First-principles data

Formula & Symmetry & Theory & Energy of formation [eV/atom] \\
\hline
Cu6AgZn12 & R-3 & r²SCAN & -0.06 \\
Nb1 Si6 Ta1 V1 & P2 & BEEF-vdW & -0.47 \\
Cu2 Si1 & I4₁/amd & r²SCAN & 0.04 \\
CaTiWFeCoAs3 & P3m1 & r²SCAN & -0.63 \\
Mg4 S2 Se3 Sn1 & R3̄m & GGA-PBEsol & -1.14 \\
Be1 Te3 Zn2 & Cmc2₁ & HSE & -0.57 \\
C₃H₂₀N₄Te₁₀ & Fmm2 & rVV10 & 0.14 \\
Au1 Sb1 Sr2 & Fm3̄m & vdW-DF3-opt2 & -1.00 \\